HSE predicts that MgAl<sub>2</sub>I<sub>8</sub> [C2/m] has a calculated band gap of 3.74 eV.
HSE gives GaAl<sub>2</sub>As<sub>2</sub>Sb [I-4m2] (under 3 GPa pressure) a calculated band gap of 1.74 eV.
HSE gives RbHg<sub>2</sub>InSe<sub>4</sub> [I222] (keeping the CsHg<sub>2</sub>InSe<sub>4</sub> lattice) a calculated band gap of 2.49 eV.
HSE predicts that AuLaO<sub>2</sub> [P6<sub>3</sub>/mmc] has a calculated band gap of 1.26 eV.
PBEsol+D3(BJ) gives a freestanding sheet of SrH<sub>2</sub>S<sub>2</sub> (two monolayers in the same orientation, hydrogen above strontium) a calculated band gap of 3.79 eV.
HSE gives Gd3S2F4 [I4/mmm] (+1.5% uniaxial strain along [001]) a calculated band gap of 0.00 eV.
r²SCAN predicts that the BaTiH<sub>4</sub> (11-20) surface [R-3m] (5.2 Å slab) has a calculated band gap of 0.00 eV.
HSE gives NiV<sub>2</sub>F<sub>12</sub> [P-1] a calculated band gap of 3.32 eV.
r²SCAN predicts that InAlAsSb [Pmm2] (under 0.5 GPa pressure) has a calculated band gap of 0.59 eV.
r2SCANh gives NaTaF<sub>6</sub> [P4<sub>2</sub>/mcm] (sheared by +4.5% between the [001] and [110] axes) a calculated band gap of 7.96 eV.
HSE predicts that NaLi<sub>5</sub>MgTe<sub>4</sub> [R3m] has a calculated band gap of 2.01 eV.
GGA-PBEsol predicts that the TaMoN<sub>2</sub> (11-20) surface [P-3m1] (5.7 Å slab) has a calculated band gap of 0.00 eV.
HSE gives the strontium tin lead telluride SrSnPbTe₃ [Imm2] (lattice fixed to that of CaSnPbTe₃) a calculated band gap of 1.25 eV.
r2SCAN+rVV10 predicts that Rb<sub>3</sub>NaTl<sub>2</sub>Cl<sub>6</sub> [C2/m] has a calculated band gap of 4.02 eV.
HISS predicts that SnSi<sub>6</sub>C [Cm] has a calculated band gap of 0.00 eV.
HSE predicts that ordered Mg<sub>0.5</sub>Zn<sub>0.5</sub>Se [I-42d] has a calculated band gap of 2.99 eV.
HSE predicts that BiCuMg<sub>30</sub>O<sub>32</sub> [P4/mmm] has a calculated band gap of 3.54 eV.
GW (G0W0 from HSE06) gives LaBr<sub>2</sub>I [Cmcm] a calculated band gap of 4.11 eV.
HSE predicts that Fr2Mg3H8 [C2/m] has a calculated band gap of 3.32 eV.
PBE0 predicts that HgPbS2 [P-4m2] has a calculated band gap of 1.88 eV.
HSE gives WNi<sub>4</sub>Al<sub>3</sub> [I4/mmm] a calculated band gap of 0.00 eV.
HSE predicts that Cu₆TiGeS₈ [F-43m] has a calculated band gap of 0.00 eV.
HSE gives Cs2NbSCl5 [I4mm] a calculated band gap of 3.00 eV.
HSE12s gives Pt<sub>3</sub>Ag<sub>2</sub>Cu<sub>2</sub> [C2/m] (keeping the Co<sub>3</sub>Ag<sub>2</sub>Cu<sub>2</sub> lattice) (remark: doubtful: it relaxed to a cell whose proportions differ from the given one's by over 8%) a calculated band gap of 0.00 eV.